Calculated properties

* Bi1 Sb1 (P2/m): PBE+D4 volume of the conventional unit cell (12 atoms) 389.3 Å³
* Ba4 Cu1 F4 Na3 Te4 (P-42m): r²SCAN+rVV10 volume of the conventional unit cell (16 atoms) 413.6 Å³
* N3 V1 Zr2 (C2/m): SevenNet-0 (machine-learned potential) volume of the conventional unit cell 134.8 Å³, number of formula units Z 2
* Ca2Pt3ZnSi4 (P-4m2): DFT-r2SCAN volume of the conventional unit cell 174.1 Å³, number of atoms in the cell 10, volume per atom 17.41 Å³
* Am1 O7 Si2 V1 (C2): r²SCAN+U volume of the conventional unit cell (22 atoms) 263.3 Å³, volume per atom 11.97 Å³
* Al8 Ir1 Ni1 Pt4 (P2/m): DFT-PBEsol volume of the conventional unit cell 208.5 Å³, number of formula units Z 1
* ZnAlGe5P3 (Imm2): DFT-r2SCAN volume of the conventional unit cell 425.4 Å³, number of atoms in the cell 20
* Mg2 S1 Se1 (P3m1): DFT-PBE volume of the conventional unit cell 199.3 Å³, number of formula units Z 2
* Be2 Li5 Si2 (P-3m1): DFT-r2SCAN volume of the conventional unit cell (9 atoms) 110.9 Å³
* Ag8 Au3 (C2/m): SevenNet-l3i5 (machine-learned potential) volume of the conventional unit cell 398.2 Å³, number of atoms in the cell 22
* Pd2 Pt2 Zn1 (C2/m): DFT-r2SCAN volume of the conventional unit cell (10 atoms) 147.5 Å³, volume per atom 14.75 Å³
* Mg2 Se5 Te1 Zn4 (P3): r²SCAN+SOC volume of the conventional unit cell 298.6 Å³, number of formula units Z 1, volume per atom 24.88 Å³